Calculated properties

compound, space group, system, method, result
Hf3Re2Zn, "P4/mmm, No. 123", -, r2SCAN, absorptive part of the interband relative permittivity at 3 eV 25; absorptive part of the interband relative permittivity at 5 eV 14
Fr2Ga2Sb2O7, "P-3m1, No. 164", -, r2SCAN + spin-orbit coupling, spin splitting ΔEVB 0.00 meV; spin-splitting parameter α of the valence band 0.00 eV Å; spin splitting of the conduction band 0.00 meV; conduction-band spin-splitting constant α 0.00 eV Å
Ba3NbO6, "P1, No. 1", -, r2SCAN, magnetization M 0.10 μ_B/atom
Ti3Rh2Au3, "P-62m, No. 189", -, r2SCAN, wavelength at the reflectance minimum 420 nm; reflectivity at the dip wavelength 49 %
Ca2Ni3, "Immm, No. 71", -, r2SCAN, ⟨V_Bader⟩(Ca) 14.0 Å3; ⟨V_Bader⟩(Ni) 20.2 Å3
KNbBr6, "F-43m, No. 216", -, r2SCAN+rVV10, Bader partial charge averaged over K sites 0.89 e; Bader partial charge averaged over Nb sites 2.19 e; Bader partial charge averaged over Br sites -0.51 e
NaCuI2Br6, P-1, -, r2SCAN+rVV10, Vzz(Na) -0.49 ×10²¹ V/m²; Na quadrupolar asymmetry parameter ηQ 0.82; magnitude of the Na quadrupole coupling constant 1.23 MHz; highest Na NQR frequency 0.681 MHz; Vzz(Cu) -11.1 ×10²¹ V/m²; Cu quadrupolar asymmetry parameter ηQ 0.25
Ta5CoRu5Pt, "Imm2, No. 44", +2.25% shear strain between [010] and [001], PET-MAD-S 1.6 (machine-learned potential), strain energy Es 2.445 meV/atom; shear component of the stress tensor 2.249 GPa
NaScBr3, "P-1, No. 2", -, r2SCAN+rVV10, theoretical E_gap 0.68 eV
LiTlZnO3, "C222_1, No. 20", -, r2SCAN+rVV10, average volume per atom 12.7 A^3/atom
Y2PdPb, "P2_1/m, No. 11", -, r2SCAN, formation energy -0.85 eV atom⁻¹
TiSiGe, "Fdd2, No. 43", +3% uniaxial strain along [100], PBEsol, average volume per atom 15.0 A^3/atom
Cu10ZnFe4Sn5S20, "I-42m, No. 121", -, r2SCAN, elastic modulus c11 101 GPa; elastic modulus c12 68.9 GPa; elastic modulus c13 62.7 GPa; elastic modulus c33 98.8 GPa; elastic modulus c44 40.6 GPa; elastic modulus c66 46.6 GPa
RhIr2, "I4/mmm, No. 139", -, r2SCAN, nearest-neighbour Ir–Ir distance 2.68 Å; nearest-neighbour Rh–Rh distance 2.71 Å
LuAlO3, "Imma, No. 74", -, r2SCAN, frequency of the highest polar LO mode 810 cm⁻¹
orthorhombic BaTiO3(010) on SrS(100), -, -, r2SCAN+rVV10, ideal work of separation 0.53 J/m^2; shortest interatomic distance across the interface 2.47 Å; interface dipole potential step ΔV 0.45 eV